With r²SCAN, we obtain for the (111) facet of Heusler Co2MnGa (outermost layer a half-occupied layer of Co, subsurface Mn and, on the other side, outermost layer a half-occupied layer of Co, subsurface Ga) a mean E_surf of 2.33 J/m^2 and a mean tensile surface stress averaged over in-plane directions of 0.5 N/m.

Calculations on the (010) facet of monoclinic InV2O6 in C2, monoclinic (outermost layer V, subsurface 2 O and, on the other side, outermost layer InO2, subsurface V) with r2SCAN+U yield a mean E_surf of 1.01 J/m^2 and a mean tensile surface stress averaged over in-plane directions of -1.2 N/m.

Calculations on the (001) surface of Sr2Pt3ZnGe4 in P-4m2 (ending in half a plane of Sr over Pt and, on the other side, ending in half a plane of Sr over Ge) with r²SCAN yield a mean E_surf of 1.12 J/m^2 and a mean tensile surface stress averaged over in-plane directions of -0.5 N/m.

Calculations on the (100) surface of C15 HfCo2 in Fd-3m (ending in Hf over 2 Co and, on the other side, ending in 2 Co over Hf) with r²SCAN yield a mean E_surf of 2.64 J/m^2 and a mean tensile surface stress averaged over in-plane directions of 1.9 N/m.

With r²SCAN, we obtain for the (0001) facet of delta-MoN in P6_3mc, hexagonal (outermost layer N, subsurface 4 Mo and, on the other side, outermost layer 3 N, subsurface 4 Mo) a mean E_surf of 3.13 J/m^2 and a mean tensile surface stress averaged over in-plane directions of -0.7 N/m.

With r²SCAN, we obtain for the (001) facet of orthorhombic LaAuGa in Imm2, orthorhombic (outermost layer La, subsurface La and 2 Au and, on the other side, outermost layer 2 Ga, subsurface 2 Au) a mean E_surf of 1.38 J/m^2 and a mean tensile surface stress averaged over in-plane directions of 0.6 N/m.

Calculations on the (110) facet of cubic La6Ni6P17 in I-43m, cubic (outermost layer La2P5, subsurface 2 P and, on the other side, outermost layer 2 P, subsurface 2 Ni) with r²SCAN yield a mean E_surf of 1.21 J/m^2 and a mean tensile surface stress averaged over in-plane directions of 1.0 N/m.

Calculations on the (001) facet of tetragonal Sr2Au3GaAl4 in P-4m2, tetragonal (outermost layer a half-occupied layer of Sr, subsurface Au and, on the other side, outermost layer a half-occupied layer of Sr, subsurface Al) with r²SCAN yield a mean E_surf of 1.16 J/m^2 and a mean tensile surface stress averaged over in-plane directions of 0.0 N/m.

With r²SCAN, we obtain for the (111) surface of Mn2CoAl in F-43m (ending in Mn over Al and, on the other side, ending in Mn over Co) a mean E_surf of 2.43 J/m^2 and a mean tensile surface stress averaged over in-plane directions of 1.0 N/m.

With r²SCAN, we obtain for the (001) facet of tetragonal Ba2CoAuN in P4/mmm, tetragonal (outermost layer Ba2N, subsurface CoAu and, on the other side, outermost layer CoAu, subsurface Ba2N) a mean E_surf of 1.00 J/m^2 and a mean tensile surface stress averaged over in-plane directions of 0.9 N/m.

With r²SCAN, we obtain for the (001) surface of Zr6Zn5Ga in Immm (ending in Zr2Zn2 over Zr2Zn2 and, on the other side, ending in Zr2ZnGa over Zr2Zn2) a mean E_surf of 1.72 J/m^2 and a mean tensile surface stress averaged over in-plane directions of 2.1 N/m.

Calculations on the (211) facet of quadruple perovskite CaPd3V4O12 (outermost layer O, subsurface CaV (out of CaPdV2), O, O and O and, on the other side, outermost layer O, subsurface PdV (out of CaPdV2) and O) with r²SCAN yield a mean E_surf of 0.84 J/m^2 and a mean tensile surface stress averaged over in-plane directions of -0.8 N/m.

Calculations on the (101) surface of Ti3Ge in I-4 (ending in Ti over Ti and Ge and, on the other side, ending in Ti over Ge) with r²SCAN yield a mean E_surf of 1.89 J/m^2 and a mean tensile surface stress averaged over in-plane directions of 0.7 N/m.

With r²SCAN, we obtain for the (001) facet of tetragonal ZnAl2S4 in I-4, tetragonal (outermost layer a half-occupied layer of Al, subsurface 2 S) a mean E_surf of 0.94 J/m^2, an occupied surface-state level above the bulk VBM of 2.00 eV and a mean tensile surface stress averaged over in-plane directions of -0.9 N/m.